Crystal & Symmetry & Case & Method & Remark & Result & lab value \\
\hline
ErNi6Si4 & P-6m2 & - & r²SCAN & - & density 7.73 g/cm³; energy above competing phases -2 meV/atom; states at Fermi level 0.49 per eV per atom & - \\
A15 niobium-tin & - & - & r²SCAN & - & density 8.84 g/cm³; energy above competing phases -69 meV/atom; cohesive energy 5.87 eV/atom; states at Fermi level 1.38 per eV per atom & density 8.95 g/cm³ (Cr3Si type) \\
Mn$_5$WP$_6$O$_{24}$ & P1, no. 1 & - & r2SCAN+U & - & density 3.74 g/cm³; energy above competing phases 55 meV/atom & - \\
TaK$_7$O$_6$ & R3, no. 146 & - & r²SCAN & - & density 3.672 g/cm³; mean distance to the nearest neighbour 2.291 Å; lattice constant a 7.187 Å; lattice constant c 16.70 Å; mean distance from the K site to its first shell of neighbours 2.661 Å & - \\
Co$_{21}$Re$_2$B$_6$ & Fm$\bar{3}$m, no. 225 & - & r²SCAN & - & density 9.95 g/cm³; energy above competing phases 34 meV/atom; cohesive energy 5.32 eV/atom; states at Fermi level 0.95 per eV per atom & - \\
Mo$_4$Bi$_3$Sb$_3$Te$_8$ & P3, no. 143 & - & r2SCAN+D4 & - & density 6.98 g/cm³; energy above competing phases 76 meV/atom & - \\
Pt$_3$NiLa$_2$As$_4$ & P$\bar{4}$m2, no. 115 & - & r²SCAN & - & density 10.5 g/cm³ & - \\
ZnPt$_3$Sr$_2$Ge$_4$ & P$\bar{4}$m2, no. 115 & - & r²SCAN & - & density 9.39 g/cm³ & - \\
Ta$_3$Se & Pm$\bar{3}$n, no. 223 & - & PBEsol & - & density 15.34 g/cm³; mean distance to the nearest neighbour 2.638 Å; lattice constant a 5.126 Å; mean distance from the Ta site to its 14 nearest neighbours 2.978 Å & - \\
lead titanate & R$\bar{3}$, no. 148 & - & r2SCAN+U+rVV10 & - & density 6.60 g/cm³; energy above competing phases 41 meV/atom & PbTiO3 (P4mm): density 7.9 g/cm³ (single crystal) \\
amorphous Ge$_{48}$Te$_{20}$Se$_{32}$ (at.%) & - & - & r2SCAN+rVV10 & a learned potential made the glass & density 5.05 g/cm³ & - \\
SnAuMnNbSi & P2$_1$/m, no. 11 & - & r²SCAN & - & density 9.08 g/cm³; energy above competing phases 76 meV/atom; cohesive energy 4.54 eV/atom; states at Fermi level 0.40 per eV per atom & - \\
C$_5$Ge$_4$Si$_7$ & Pm, no. 6 & - & r²SCAN & - & density 3.829 g/cm³; mean distance to the nearest neighbour 1.934 Å; lattice constant a 7.245 Å; lattice constant b 2.733 Å; lattice constant c 12.10 Å; β of the conventional cell 98.00 ° & - \\
amorphous Si$_{32}$Te$_{68}$ (at.%) & - & - & r2SCAN+rVV10 & a learned potential made the glass & density 4.453 g/cm³; Young's modulus 18.204 GPa; mean coordination 2.653; mean bond length 2.550 Å; formation energy 0.023 eV/atom & - \\
VZrTbO$_6$ & P$\bar{1}$, no. 2 & - & r²SCAN & - & density 6.24 g/cm³; energy above competing phases 53 meV/atom & - \\
HfRu2Ta3O12 & Cmm2 & - & r²SCAN & - & density 8.85 g/cm³; energy above competing phases 82 meV/atom; cohesive energy 6.88 eV/atom; states at Fermi level 0.15 per eV per atom & - \\
Ag2SnTe3 & Imm2 & - & r²SCAN & - & density 5.908 g/cm³; mean distance to the nearest neighbour 2.767 Å; lattice constant a 4.588 Å; lattice constant b 13.60 Å; lattice constant c 6.462 Å; mean distance from the Sn site to its 4 nearest neighbours 2.821 Å & - \\
alpha-NiS & P63/mmc & - & r²SCAN & - & density 5.37 g/cm³; energy above competing phases -24 meV/atom; cohesive energy 4.29 eV/atom & density 5.5 g/cm³ (NiAs type); NiS (phase not stated): cohesive energy 189 kcal/mol, or 4.1 eV per atom \\
CaLaCoRuO6 & P21 & - & r2SCAN+U & - & density 6.03 g/cm³; energy above competing phases -30 meV/atom & - \\
beryllium nitride & Pmma, no. 51 & spin polarisation off & r²SCAN & - & density 2.74 g/cm³; cohesive energy 5.35 eV/atom & Be3N2 (α, cubic, Ia-3): density 2.71 g/cm³ (theoretical) \\
Cs2Sn2S3 & I213 & - & r²SCAN & - & density 3.47 g/cm³; energy above competing phases 59 meV/atom; cohesive energy 3.32 eV/atom & - \\
Sn$_2$FeRhSr$_2$ & P$\bar{4}$m2, no. 115 & - & PBEsol & not the ground state & density 6.249 g/cm³; mean distance to the nearest neighbour 2.839 Å; lattice constant a 4.579 Å; lattice constant c 7.240 Å; mean distance from the Sn site to its 4 nearest neighbours 2.646 Å & - \\
InSbSeS$_2$ & Pnma, no. 62 & - & r2SCAN+rVV10 & - & density 5.10 g/cm³; energy above competing phases 8 meV/atom; cohesive energy 3.37 eV/atom & - \\
zinc-blende aluminum arsenide & F$\bar{4}$3m, no. 216 & - & r²SCAN & - & density 3.70 g/cm³; energy above competing phases -626 meV/atom; cohesive energy 3.86 eV/atom & density 3.7 g/cm³, cohesive energy 178 kcal/mol (four-coordinate structure) \\